Simulation summary

crystal	symmetry	theory	free-carrier plasma frequency [eV]	√⟨v_F²⟩ [×10⁵ m/s]	ρ_0 × λ [×10⁻¹⁶ Ω m²]	plasma frequency along the direction where it is lowest [eV]	Drude plasma energy (maximum over directions) [eV]	ρ × λ (best axis) [×10⁻¹⁶ Ω m²]
La2H5	I41/amd	r2SCAN meta-GGA	2.30	3.90	39.5	1.85	3.00	27.6
Mg₅TiAu₆	Immm, orthorhombic	r2SCAN meta-GGA	4.84	6.16	14.1	3.84	5.74	10.2
Ca2MgRh5B2	P4/mbm	r2SCAN meta-GGA	4.20	5.48	16.5	2.75	6.15	8.14
ScMg₃	P6₃/mmc, hexagonal	r2SCAN meta-GGA	4.19	3.97	12.6	4.05	4.26	12.2
Ca₂NiPt₃Ge₄	P4̄m2, tetragonal	r2SCAN meta-GGA	4.62	5.75	13.6	2.06	5.47	9.71
MgAg9Ga2	P4/mmm	r2SCAN meta-GGA	6.98	10.5	11.2	6.29	7.30	10.3
Y₃CoIn₃Ge₂	P6̄2m, hexagonal	r2SCAN meta-GGA	2.50	4.72	38.7	2.50	2.52	37.4
RhPt₆Cu	P4/mmm, tetragonal	r2SCAN meta-GGA	5.83	4.34	7.21	5.08	6.17	6.57
LaFe₂GeN	Cmcm, orthorhombic	r2SCAN meta-GGA	0.57	2.23	372	0.36	0.76	231
PdZrTe3	P21/m	r2SCAN+rVV10	2.89	3.76	23.8	1.64	3.98	13.2
Ca₂Cu₂In	Immm, orthorhombic	r2SCAN meta-GGA	4.18	6.34	19.8	2.87	5.31	13.8
Ti₂TaMo₃	Cmmm, orthorhombic	r2SCAN meta-GGA	6.93	4.42	5.11	6.41	7.75	4.11